Computed values

compound  method  remark  valence offset (film less substrate) [eV]  conduction offset (film less substrate) [eV]  experimental value
AgScO2 (0001) (R-3m) deposited on molybdenum ditelluride (0001) (P6_3/mmc)  r2SCAN+rVV10 with HSE06 band edges  -  0.471  2.78  -
copper(I) bromide (110) (F-43m) deposited on AlGaAs2 (112) (P-4m2) [zincblende (110)], fit 2  HSE06  not checked against measurements  -0.39  0.03  -
cadmium selenide (0001)A (P6_3mc) deposited on BaMg2P2 (0001) (P-3m1)  r2SCAN+rVV10 with HSE06 band edges  -  -0.48  -0.77  -
I-42d ZnGeAs2(100) on Pm-3m SrTiO3(110), fit 3  r2SCAN+rVV10 with HSE06 band edges  -  3.25  0.938  -
P-4m2 CdZnTe2(100) [zincblende (110)] on F-43m CdSe(110)  r2SCAN+rVV10 with dielectric-dependent hybrid r2SCAN band edges  not checked against measurements  0.84  0.89  -
molybdenum ditelluride (0001) (P6_3/mmc) deposited on beryllium selenide (111)A (F-43m)  r2SCAN+rVV10 with HSE06 band edges  -  -0.259  -2.39  -
silver gallium telluride (110) (I-42d) deposited on copper aluminum ditelluride (110) (I-42d)  HSE06  not checked against measurements  0.04  -1.00  -
Ca3PN (110) (Pm-3m) deposited on lanthanum lutetium oxide (100) (Pnma)  r2SCAN+rVV10 with HSE06 band edges  -  3.52  -1.42  -
calcium carbonate (21-34) (R-3c) deposited on Y6WO12 (10-11) (R-3), fit 2  r2SCAN+rVV10 with HSE06 band edges  -  0.0610  2.78  -
barium sulfide (100) (Fm-3m) deposited on barium disilicate (100) (Pnma)  r2SCAN+rVV10 with HSE06 band edges  -  2.60  -1.02  -
SrCuAs (11-20) (P6_3/mmc) deposited on Sr4As2O (101) (I4/mmm)  r2SCAN+rVV10 with HSE06 band edges  -  0.674  -0.550  -
silver zinc tin sulfide (001) (I-42m) deposited on copper vanadium selenide (100) (P-43m)  r2SCAN+rVV10 with HSE06 band edges  -  -0.252  -0.624  -
alumina (100) (C2/m) deposited on gallium arsenide (100) (F-43m)  r2SCAN+rVV10 with HSE06 band edges  -  -4.01  1.33  the interface of GaAs with Al2O3: valence band offset 3.67 eV (GaAs's edge is the higher, film, HR-XPS core-level), conduction band offset 2.09 eV (Al2O3's edge is the higher, (100) face, ALD film on S-passivated n-GaAs, XPS and energy loss)
gallium arsenide (110) (F-43m) deposited on Ga2AsP (112) (P-4m2) [zincblende (110)], fit 2  r2SCAN+rVV10 with HSE06 band edges  not checked against measurements  0.23  -0.23  -
cesium sulfide (001) (Pnma) deposited on tellurium trioxide (10-11) (R-3c)  r2SCAN+rVV10 with HSE06 band edges  -  2.89  2.96  -
SrZnF4 (001) (I4_1/a) deposited on strontium manganite (100) (Pm-3m)  r2SCAN+rVV10 with HSE06 band edges  -  -1.01  4.70  -
Sr3As4 (010) (Fdd2) deposited on molybdenum trioxide (100) (Pnma)  r2SCAN+rVV10 with HSE06 band edges  -  2.70  0.62  -
germanium (111) (Fd-3m) deposited on yttrium orthosilicate (10-1) (C2/c)  r2SCAN+rVV10 with HSE06 band edges  -  3.47  -2.42  -
tribarium silicate (112) (I4/mcm) deposited on LiTa3O8 (110) (C2/c)  r2SCAN+rVV10 with HSE06 band edges  -  2.32  2.35  -
lead iodide (0001) (P6_3mc) [4H polytype] deposited on molybdenum disulfide (0001) (P6_3/mmc)  r2SCAN+rVV10 with HSE06 band edges  -  -0.841  -0.0885  -
I41/amd ZrSiO4(110) on Fm-3m MgO(100)  r2SCAN+rVV10 with HSE06 band edges  -  -1.74  -1.94  -
strontium hydride bromide (001) (P4/nmm) deposited on barium stannate (100) (Pm-3m)  r2SCAN+rVV10 with HSE06 band edges  -  -1.01  1.18  -
aluminum phosphide (111)B (F-43m) deposited on ditellurium pentoxide (100) (P2_1), fit 3  r2SCAN+rVV10 with HSE06 band edges  -  1.37  0.303  -
lead titanate (100) (P4mm) deposited on arsenic telluride (100) (C2/m)  r2SCAN+rVV10 with HSE06 band edges  -  -0.98  1.21  -